Simulation summary

| Crystal | Space group | Case | Theory | ⟨δ⟩ relative to Ru metal [mm/s] |
|---|---|---|---|---|
| tetragonal SnRu5Sc4 | P4/mmm, #123 | 99Ru Mössbauer spectroscopy | r²SCAN | -0.27 |
| CrMnRu2 | Amm2 | 99Ru Mössbauer spectrum | r²SCAN | -0.01 |